DFT results

ilmenite sodium antimonate [R-3]; DD-RSH-CAM with spin-orbit coupling; calculated bandgap: 6.81 eV; vs lab value: band gap 3.6 eV (ilmenite)
amorphous Hf35.2Al3.9O30.5N30.5; r2SCAN+rVV10 (remark: a learned potential made the glass; this method failed its lab check; its conductivities tend to be low); Allen–Feldman κ at 600 K: 0.948 W m⁻¹ K⁻¹
chalcopyrite copper aluminum diselenide; AM05; polycrystalline shear modulus in the Voigt-Reuss-Hill approximation: 27.23 GPa; Young's modulus (Voigt–Reuss–Hill average): 72.69 GPa; stiffness matrix element C11: 95.85 GPa; stiffness matrix element C12: 60.96 GPa; stiffness matrix element C13: 61.95 GPa
NbIrSn [F-43m]; r2SCAN + SOC (remark: The undoped crystal's own electrons and holes change the coefficient by 10 μV/K or more up to 10¹⁸ per cm³ at 600 K and up to 10¹⁹ at 900 K, and the second set's often at heavier doping and lower temperature too. Those values, of which some even have their sign reversed, hang on the gap, and on giving electrons and holes the same relaxation time. HSE06 gives these bands a gap of 1.24 eV); carrier concentration n = p in the undoped material at 600 K: 4.4e+16 cm⁻³; carrier concentration n = p in the undoped material at 900 K: 1.3e+18 cm⁻³
GeSb2Se4 [R-3m], Sb vacancy; r2SCAN+rVV10 with HSE06 band edges (remark: Its formation energy is below zero at every Fermi level, so either the crystal takes up this defect in bulk, or a competing phase that would limit it isn't listed); transition level ε(0/-) measured from the VBM: 0.00 eV; transition level ε(0/-) measured down from the CBM: 0.41 eV; transition level ε(-/2-) measured from the VBM: 0.00 eV; transition level ε(-/2-) measured down from the CBM: 0.41 eV; transition level ε(2-/3-) measured from the VBM: 0.01 eV; transition level ε(2-/3-) measured down from the CBM: 0.40 eV
PtIn32Sb31 [Cm], (511) surface; r2SCAN; adsorption energy E_ads of H at the r2SCAN level: -0.60 eV
Mg3MnN4 [Pmn21]; r2SCAN (remark: without LO-TO splitting); highest phonon wavenumber at q = 0 (without LO–TO splitting): 831 cm⁻¹
Sc2TeSe2 [R-3m]; HSE06+D3; net spin moment: 0.00 μB per atom